First-principles data

Crystal  Space group  Functional  Result
In2 La3 Ni1 Rh2 Sn1  Amm2  r²SCAN  EFG tensor eigenvalue Vzz for Ni -0.91 ×10²¹ V/m²; EFG asymmetry (Ni) 0.83; Ni quadrupolar coupling constant CQ (absolute value) 3.56 MHz; Ni NQR frequency ν_NQR (highest line) 1.97 MHz; EFG tensor eigenvalue Vzz for Rh 13.0 ×10²¹ V/m²; EFG asymmetry (Rh) 0.34
Mn1 Nb3 O24 P6  P1  r2SCAN+U  EFG tensor eigenvalue Vzz for Mn 11.5 ×10²¹ V/m²; EFG asymmetry (Mn) 0.01; Mn quadrupolar coupling constant CQ (absolute value) 91.9 MHz; Mn NQR frequency ν_NQR (highest line) 27.6 MHz
Cl2 I4 Th1 Tl2  C2/m  r2SCAN+rVV10  EFG tensor eigenvalue Vzz for I -9.22 ×10²¹ V/m²; EFG asymmetry (I) 0.35; I quadrupolar coupling constant CQ (absolute value) 153 MHz; I NQR frequency ν_NQR (highest line) 45.0 MHz; EFG tensor eigenvalue Vzz for Cl 2.68 ×10²¹ V/m²; EFG asymmetry (Cl) 0.47
Br6 Na4 Ra1  Cmcm  r2SCAN+rVV10  EFG tensor eigenvalue Vzz for Ra 7.24 ×10²¹ V/m²; EFG asymmetry (Ra) 0.39
Co1 Fe3 Si4 Y2  P-4m2  r²SCAN  EFG tensor eigenvalue Vzz for Y -2.87 ×10²¹ V/m²; EFG asymmetry (Y) 0.21; EFG tensor eigenvalue Vzz for Co -1.22 ×10²¹ V/m²; EFG asymmetry (Co) 0.00; Co quadrupolar coupling constant CQ (absolute value) 12.4 MHz; Co NQR frequency ν_NQR (highest line) 2.67 MHz
O1 P1 Rh1 Y1  P4/nmm  r²SCAN  EFG tensor eigenvalue Vzz for O 0.94 ×10²¹ V/m²; EFG asymmetry (O) 0.00; O quadrupolar coupling constant CQ (absolute value) 0.584 MHz; O NQR frequency ν_NQR (highest line) 0.175 MHz
Cu1 Rh2 Zn1  Cm  r²SCAN  EFG tensor eigenvalue Vzz for Cu 2.05 ×10²¹ V/m²; EFG asymmetry (Cu) 0.72; Cu quadrupolar coupling constant CQ (absolute value) 10.9 MHz; Cu NQR frequency ν_NQR (highest line) 5.91 MHz; EFG tensor eigenvalue Vzz for Zn -3.06 ×10²¹ V/m²; EFG asymmetry (Zn) 0.35
Co1 Ga5 V1  P4/mmm  r²SCAN  EFG tensor eigenvalue Vzz for Co 1.31 ×10²¹ V/m²; EFG asymmetry (Co) 0.00; Co quadrupolar coupling constant CQ (absolute value) 13.3 MHz; Co NQR frequency ν_NQR (highest line) 2.85 MHz
Mg1 N3 Zr2  Pnma  r²SCAN  EFG tensor eigenvalue Vzz for Mg 0.23 ×10²¹ V/m²; EFG asymmetry (Mg) 0.94; Mg quadrupolar coupling constant CQ (absolute value) 1.13 MHz; Mg NQR frequency ν_NQR (highest line) 0.301 MHz
SrLaRh2O6  Imm2  r²SCAN  EFG tensor eigenvalue Vzz for Sr -6.86 ×10²¹ V/m²; EFG asymmetry (Sr) 0.78; Sr quadrupolar coupling constant CQ (absolute value) 50.6 MHz; Sr NQR frequency ν_NQR (highest line) 8.00 MHz; EFG tensor eigenvalue Vzz for La -12.4 ×10²¹ V/m²; EFG asymmetry (La) 0.91
Co2 Ir4 Rh3  C2/m  r²SCAN  EFG tensor eigenvalue Vzz for Co -2.23 ×10²¹ V/m²; EFG asymmetry (Co) 0.76; Co quadrupolar coupling constant CQ (absolute value) 22.6 MHz; Co NQR frequency ν_NQR (highest line) 4.55 MHz
ZnMnIn2F6  Fm-3m  r2SCAN+U  EFG tensor eigenvalue Vzz for Zn 0.005 ×10²¹ V/m²; EFG asymmetry (Zn) 0.00; Zn quadrupolar coupling constant CQ (absolute value) 0.015 MHz; Zn NQR frequency ν_NQR (highest line) 0.004 MHz; EFG tensor eigenvalue Vzz for Mn 0.011 ×10²¹ V/m²; EFG asymmetry (Mn) 0.00
Ag1 Bi2 Ca1  P4/mmm  r2SCAN+rVV10  EFG tensor eigenvalue Vzz for Ca -0.37 ×10²¹ V/m²; EFG asymmetry (Ca) 0.00; Ca quadrupolar coupling constant CQ (absolute value) 0.368 MHz; Ca NQR frequency ν_NQR (highest line) 0.079 MHz; EFG tensor eigenvalue Vzz for Ag -1.04 ×10²¹ V/m²; EFG asymmetry (Ag) 0.00
Nb2 Pt1 S2 Se4  C2/m  r2SCAN+rVV10  EFG tensor eigenvalue Vzz for Nb 4.14 ×10²¹ V/m²; EFG asymmetry (Nb) 0.65; Nb quadrupolar coupling constant CQ (absolute value) 32.1 MHz; Nb NQR frequency ν_NQR (highest line) 5.16 MHz; EFG tensor eigenvalue Vzz for S -1.15 ×10²¹ V/m²; EFG asymmetry (S) 0.95
La2Ni3  Immm  r²SCAN  EFG tensor eigenvalue Vzz for La 7.70 ×10²¹ V/m²; EFG asymmetry (La) 0.78; La quadrupolar coupling constant CQ (absolute value) 38.4 MHz; La NQR frequency ν_NQR (highest line) 7.68 MHz
Y3Ga4Ge2  C2/m  r²SCAN  EFG tensor eigenvalue Vzz for Ge -2.17 ×10²¹ V/m²; EFG asymmetry (Ge) 0.26; Ge quadrupolar coupling constant CQ (absolute value) 10.3 MHz; Ge NQR frequency ν_NQR (highest line) 1.70 MHz
Al1 Ga4 Zn1  C2/c  r²SCAN  EFG tensor eigenvalue Vzz for Zn 3.37 ×10²¹ V/m²; EFG asymmetry (Zn) 0.41; Zn quadrupolar coupling constant CQ (absolute value) 9.96 MHz; Zn NQR frequency ν_NQR (highest line) 2.89 MHz; EFG tensor eigenvalue Vzz for Al -0.86 ×10²¹ V/m²; EFG asymmetry (Al) 0.49
RaF4  R-3m  r²SCAN  EFG tensor eigenvalue Vzz for Ra 1.77 ×10²¹ V/m²; EFG asymmetry (Ra) 0.00
Ba6 Ir1 O2  C2/c  r2SCAN+rVV10  EFG tensor eigenvalue Vzz for O 1.31 ×10²¹ V/m²; EFG asymmetry (O) 0.82; O quadrupolar coupling constant CQ (absolute value) 0.811 MHz; O NQR frequency ν_NQR (highest line) 0.221 MHz
Br6 In1 Na2 Rb1  R3  r2SCAN+rVV10  EFG tensor eigenvalue Vzz for Rb 2.27 ×10²¹ V/m²; EFG asymmetry (Rb) 0.00; Rb quadrupolar coupling constant CQ (absolute value) 7.33 MHz; Rb NQR frequency ν_NQR (highest line) 3.66 MHz; EFG tensor eigenvalue Vzz for In -0.74 ×10²¹ V/m²; EFG asymmetry (In) 0.00
La2 Pd6 Sb3  P-62m  r²SCAN  EFG tensor eigenvalue Vzz for La 3.34 ×10²¹ V/m²; EFG asymmetry (La) 0.00; La quadrupolar coupling constant CQ (absolute value) 16.6 MHz; La NQR frequency ν_NQR (highest line) 3.56 MHz; EFG tensor eigenvalue Vzz for Sb -2.99 ×10²¹ V/m²; EFG asymmetry (Sb) 0.94
C18H18BNO  P-1  r2SCAN+rVV10  EFG tensor eigenvalue Vzz for B 1.46 ×10²¹ V/m²; EFG asymmetry (B) 0.11; B quadrupolar coupling constant CQ (absolute value) 1.43 MHz; B NQR frequency ν_NQR (highest line) 0.717 MHz; EFG tensor eigenvalue Vzz for O 16.9 ×10²¹ V/m²; EFG asymmetry (O) 0.60
In3 Zn1 Zr2  Cmmm  r²SCAN  EFG tensor eigenvalue Vzz for Zr 3.61 ×10²¹ V/m²; EFG asymmetry (Zr) 0.74; Zr quadrupolar coupling constant CQ (absolute value) 15.4 MHz; Zr NQR frequency ν_NQR (highest line) 4.25 MHz; EFG tensor eigenvalue Vzz for Zn 4.49 ×10²¹ V/m²; EFG asymmetry (Zn) 0.27
In1 La1 Pd1 Rh1  P-6m2  r²SCAN  EFG tensor eigenvalue Vzz for In 17.2 ×10²¹ V/m²; EFG asymmetry (In) 0.00; In quadrupolar coupling constant CQ (absolute value) 321 MHz; In NQR frequency ν_NQR (highest line) 53.4 MHz
Ca1 Mn1 N2  Pnma  r²SCAN  EFG tensor eigenvalue Vzz for Ca -1.15 ×10²¹ V/m²; EFG asymmetry (Ca) 0.85; Ca quadrupolar coupling constant CQ (absolute value) 1.13 MHz; Ca NQR frequency ν_NQR (highest line) 0.224 MHz; EFG tensor eigenvalue Vzz for Mn 3.72 ×10²¹ V/m²; EFG asymmetry (Mn) 0.83
Ga1 Sr5 Zn4  P4/mmm  r²SCAN  EFG tensor eigenvalue Vzz for Ga -2.99 ×10²¹ V/m²; EFG asymmetry (Ga) 0.00; Ga quadrupolar coupling constant CQ (absolute value) 12.4 MHz; Ga NQR frequency ν_NQR (highest line) 6.18 MHz
Cu4GaAl  C2/m  r²SCAN  EFG tensor eigenvalue Vzz for Ga 1.49 ×10²¹ V/m²; EFG asymmetry (Ga) 0.72; Ga quadrupolar coupling constant CQ (absolute value) 6.16 MHz; Ga NQR frequency ν_NQR (highest line) 3.34 MHz; EFG tensor eigenvalue Vzz for Al -0.70 ×10²¹ V/m²; EFG asymmetry (Al) 0.87
Sc4CuZnAl2  R-3m  r²SCAN  EFG tensor eigenvalue Vzz for Cu 0.36 ×10²¹ V/m²; EFG asymmetry (Cu) 0.00; Cu quadrupolar coupling constant CQ (absolute value) 1.90 MHz; Cu NQR frequency ν_NQR (highest line) 0.952 MHz; EFG tensor eigenvalue Vzz for Zn -0.48 ×10²¹ V/m²; EFG asymmetry (Zn) 0.00
K4 Pu3 S8 Sc1  R-3m  r2SCAN+rVV10  EFG tensor eigenvalue Vzz for Sc 0.39 ×10²¹ V/m²; EFG asymmetry (Sc) 0.00; Sc quadrupolar coupling constant CQ (absolute value) 2.06 MHz; Sc NQR frequency ν_NQR (highest line) 0.441 MHz
Co2 Sn7 Y3  Cmmm  r²SCAN  EFG tensor eigenvalue Vzz for Co -0.86 ×10²¹ V/m²; EFG asymmetry (Co) 1; Co quadrupolar coupling constant CQ (absolute value) 8.78 MHz; Co NQR frequency ν_NQR (highest line) 1.68 MHz
La3 Se8 Y5  R-3m  r2SCAN+rVV10  EFG tensor eigenvalue Vzz for La -1.28 ×10²¹ V/m²; EFG asymmetry (La) 0.47; La quadrupolar coupling constant CQ (absolute value) 6.36 MHz; La NQR frequency ν_NQR (highest line) 1.33 MHz
Ag3 F2 Se1  Immm  r²SCAN  EFG tensor eigenvalue Vzz for Se -17.1 ×10²¹ V/m²; EFG asymmetry (Se) 0.79; EFG tensor eigenvalue Vzz for F -2.98 ×10²¹ V/m²; EFG asymmetry (F) 0.49